With rVV10, we obtain for C12H12N2Po2 (P-1) a reciprocal of the direction-averaged inverse hole effective mass of 0.543 m_0, a Voigt–Reuss–Hill shear modulus of 5.29 GPa, an E_VRH of 13.92 GPa and a Poisson's ratio from the Hill-averaged bulk and shear moduli of 0.315.
Calculations on ordered Mg0.25Cd0.75S0.5Te0.25Se0.25 (Cm) with r2SCAN+D4 yield a reciprocal of the direction-averaged inverse hole effective mass of 0.390 m_0 and a maximum zone-centre phonon frequency ω_max of the modelled cell of 327.7 cm^-1.
Calculations on CO2 (P4_2/mnm) with optPBE-vdW (remark: doubtful) yield a reciprocal of the direction-averaged inverse hole effective mass of 2.820 m_0.
With HSE, we obtain for LaYSe4 (C2/m) (remark: doubtful) a reciprocal of the direction-averaged inverse hole effective mass of 0.940 m_0.
Calculations on a free-standing 2D crystal of ordered W0.5Mo0.5S1.5Se0.5 (P2/m) (2 layers) with r2SCAN+D3(BJ) yield a reciprocal of the direction-averaged inverse hole effective mass of 1.250 m_0.
Calculations on Gd3Rb2TlS6 (C2/m) with r²SCAN yield a reciprocal of the direction-averaged inverse hole effective mass of 1.602 m_0, a Voigt–Reuss–Hill shear modulus of 27.81 GPa, an E_VRH of 69.41 GPa, a maximum zone-centre phonon frequency ω_max of the modelled cell of 266.8 cm^-1, a maximum atom-resolved spin moment of 7.002 μB and a GdTlS2–GdRbS2 mixing energy (R-3m endmembers as reference) of -2.793 meV atom⁻¹.
With HSE12, we obtain for C4H16B5NO11 (P1) (+0.75% biaxial strain in the (001) plane) (remark: doubtful) a reciprocal of the direction-averaged inverse hole effective mass of 7.678 m_0.
With GAM, we obtain for Sr5Ta2Sb2O15 (P3m1) a reciprocal of the direction-averaged inverse hole effective mass of 1.707 m_0.
With rev-vdW-DF2, we obtain for In2SeCl4 (I4/mmm) a reciprocal of the direction-averaged inverse hole effective mass of 0.505 m_0.
With r2SCAN-L, we obtain for C16H11BrO (P2_1/c) (at 3 GPa) a reciprocal of the direction-averaged inverse hole effective mass of 2.949 m_0.
Calculations on Cd2MgSTe2 (P3m1) with GGA-PBEsol yield a reciprocal of the direction-averaged inverse hole effective mass of 0.227 m_0, a Voigt–Reuss–Hill shear modulus of 13.52 GPa, an E_VRH of 36.76 GPa, an elastic stiffness constant C11 of 65.47 GPa and an elastic stiffness constant C12 of 32.88 GPa.
With r²SCAN, we obtain for Cd5Zn2S6Se (R3m) (-1% uniaxial strain along [0001]) a reciprocal of the direction-averaged inverse hole effective mass of 0.397 m_0, a strain energy Es of 0.713 meV atom⁻¹ and a stress along the uniaxial loading direction (positive for tension) of -0.802 GPa.
With r2SCAN+D3(BJ), we obtain for SnTeS4 (P2/m) (+4.5% shear strain between [100] and [010]) (remark: doubtful) a reciprocal of the direction-averaged inverse hole effective mass of 0.590 m_0.
With r²SCAN, we obtain for Cd4MgSe4Te (Imm2) (remark: doubtful) a reciprocal of the direction-averaged inverse hole effective mass of 0.330 m_0.
With GGA-PBEsol, we obtain for Al4ZrGeS10 (Amm2) (+1% biaxial strain in the (100) plane, other dimensions held) a reciprocal of the direction-averaged inverse hole effective mass of 0.518 m_0, a strain energy Es of 1.871 meV atom⁻¹ and a mean biaxial stress (tension positive) of 1.585 GPa.
With r2SCAN-L, we obtain for ordered Zn0.5Cd0.5Te (P-4m2) (-3% uniaxial strain along [110]) a reciprocal of the direction-averaged inverse hole effective mass of 0.227 m_0.